First-principles data

Task: estimate the SevenNet-0 (machine-learned potential) result for PbNaO2 (No. 123).
Answer: cell volume V (4 atoms) 56.70 Å³

Task: estimate the DFT-r2SCAN result for Ag6SbO6 (P-31c).
Answer: cell volume V (Z = 2) 368.4 Å³

Q: What does DFT-PBEsol give for Cu4MnTe3Se (No. 8)?
A: The cell volume V is 385.7 Å³ and the number of formula units Z is 2.

Task: estimate the B3LYP result for GdNi (No. 63).
Answer: cell volume V (Z = 4) 169.3 Å³

Q: What does HSE06+D3 give for h-boron nitride (No. 194)?
A: The cell volume V (Z = 2) is 35.32 Å³ and the volume per atom is 8.830 Å³.

Task: estimate the DFT-PBEsol result for Mg2La2Sb2C (No. 139).
Answer: cell volume V 340.3 Å³, number of atoms in the cell 14 and volume per atom 24.30 Å³

Q: What does DFT-r2SCAN give for Sm7Rh3 (P63mc)?
A: The cell volume V (20 atoms) is 541.0 Å³.

Task: estimate the DFT-r2SCAN result for DyCu4In (No. 216).
Answer: cell volume V 367.9 Å³ and number of formula units Z 4

Task: estimate the DFT-r2SCAN result for Zr4CdSi2 (No. 65).
Answer: cell volume V (14 atoms) 268.8 Å³

Task: estimate the DFT-r2SCAN result for RbKH2 (No. 160).
Answer: cell volume V (hexagonal axes) 294.2 Å³ and number of formula units Z 3

Task: estimate the r2SCAN+D3(BJ)-ATM result for Ba2SrCl6 (P-62m).
Answer: cell volume V (Z = 1) 247.7 Å³ and volume per atom 27.52 Å³

Q: What does DFT-HSE06 give for CsPb2BrF4 (No. 164)?
A: The cell volume V is 195.5 Å³ and the number of formula units Z is 1.